Calculated properties

r2SCAN+rVV10 gives a-Bi0.53Pb0.33Ta0.14O1.475 (remark: a learned potential made the glass) a density ρ of 8.251 g/cm3, an elastic modulus of 38.257 GPa, an avg. CN of cations of 4.854, a mean nearest-neighbour bond distance of 2.256 Å and a formation energy per atom (E_form) of -1.623 eV atom⁻¹.

DFT (r2SCAN) predicts that Zr6MnSe2 in P-62m has a density ρ of 7.11 g/cm3.

DFT (r2SCAN) predicts that W2GaGeSi2 in Aem2 has a density ρ of 10.99 g/cm3, a ΔE vs. competing phases of 91 meV/atom, an atomisation energy per atom of 5.42 eV atom⁻¹ and a density of states at the Fermi level of 0.30 per eV per atom.

DFT (r2SCAN) predicts that Ni3Pb2S2 in R-3m has a density ρ of 8.73 g/cm3, a ΔE vs. competing phases of 4 meV/atom, an atomisation energy per atom of 4.02 eV atom⁻¹ and a density of states at the Fermi level of 0.46 per eV per atom. Experiment gives it a density of 8.867 g/cm³ (shandite, β, 298 K, X-ray density).

DFT (r2SCAN) gives NiV4S8 in C2/m a density ρ of 3.91 g/cm3, a ΔE vs. competing phases of 22 meV/atom and an atomisation energy per atom of 4.64 eV atom⁻¹.

r2SCAN+rVV10 predicts that BeGa2GeN4 in Pmn21 has a density ρ of 5.61 g/cm3, a ΔE vs. competing phases of 18 meV/atom and an atomisation energy per atom of 4.88 eV atom⁻¹.

r2SCAN+U gives Cu20Fe2O13 in C2 a density ρ of 5.69 g/cm3 and a ΔE vs. competing phases of 40 meV/atom.

DFT (r2SCAN) predicts that amorphous W78Ca22 (remark: a learned potential made the glass; the alloy has partly unmixed) has a density ρ of 11.5 g/cm3.